First-principles data

DFT-PBEsol gives Ga3 Pt1 (space group Pm-3n) a unit cell volume of 124.1 Å³ and a number of atoms in the cell of 8.